When C10H14Cu2I2N4Se2 (space group P21/c) is calculated with DFT-HSE06, the calculated monolayer bandgap E$_{g}$ is 3.28 eV. When CaI2 (space group P-3m1) is calculated with DFT-HSE06, the calculated monolayer bandgap E$_{g}$ is 4.98 eV. When MnS$_{4}$Ti (space group P2/m, no. 10) is calculated with r2SCAN+rVV10, the calculated monolayer bandgap E$_{g}$ is 0.27 eV and the calculated E$_{g}$,dir (monolayer) is 0.37 eV. When Cr$_{2}$O$_{11}$Ta$_{2}$ (space group R$\bar{3}$m, no. 166) is calculated with r2SCAN+rVV10, the calculated monolayer bandgap E$_{g}$ is 2.26 eV and the calculated monolayer band gap with spin-orbit coupling is 2.19 eV. We ran DFT-HSE06 on Cl$_{6}$CoIn (space group C2, no. 5) and found that its calculated monolayer bandgap E$_{g}$ is 3.78 eV. We ran r2SCAN+rVV10 on Br$_{2}$Ce$_{2}$OS (space group Pmc2$_{1}$, no. 26) and found that its calculated monolayer bandgap E$_{g}$ is 0.39 eV and its calculated E$_{g}$,dir (monolayer) is 0.39 eV. When Ba$_{2}$O (space group P4/nmm, no. 129) is calculated with r2SCAN+rVV10, the calculated monolayer bandgap E$_{g}$ is 0.00 eV. We ran DFT-HSE06 on BiBrSe (space group P6$_{3}$mc, no. 186) and found that its calculated monolayer bandgap E$_{g}$ is 2.25 eV. We ran DFT-HSE06 on TcReS4 (space group P-1) and found that its calculated monolayer bandgap E$_{g}$ is 1.91 eV. When Cd(H2PO2)2 (space group C2/c) is calculated with DFT-HSE06, the calculated monolayer bandgap E$_{g}$ is 6.16 eV. When Mg3FeCl8 (space group C2/m) is calculated with DFT-HSE06, the calculated monolayer bandgap E$_{g}$ is 3.91 eV. We ran r2SCAN+rVV10 on N$_{3}$O$_{9}$Yb (space group P2$_{1}$/c, no. 14) and found that its calculated monolayer bandgap E$_{g}$ is 0.72 eV, its calculated E$_{g}$,dir (monolayer) is 0.73 eV and its calculated monolayer band gap with spin-orbit coupling is 0.61 eV. We ran DFT-HSE06 on CaS$_{5}$Sn$_{2}$ (space group Pmmn, no. 59) and found that its calculated monolayer bandgap E$_{g}$ is 2.38 eV. We ran DFT-HSE06 on HfSe$_{6}$Zr (space group Pm, no. 6) and found that its calculated monolayer bandgap E$_{g}$ is 1.25 eV. When NiSiSr$_{2}$ (space group R3m, no. 160) is calculated with r2SCAN+rVV10, the calculated monolayer bandgap E$_{g}$ is 0.00 eV. When CuNbS$_{4}$Ta (space group P3m1, no. 156) is calculated with r2SCAN+rVV10, the calculated monolayer bandgap E$_{g}$ is 0.00 eV. We ran DFT-HSE06 on AlPSe (space group P2$_{1}$/m, no. 11) and found that its calculated monolayer bandgap E$_{g}$ is 1.69 eV. When GeP (space group C2/m, no. 12) is calculated with DFT-HSE06, the calculated monolayer bandgap E$_{g}$ is 2.42 eV. When HfS$_{6}$Te$_{2}$ (space group C2/m, no. 12) is calculated with DFT-HSE06, the calculated monolayer bandgap E$_{g}$ is 1.51 eV.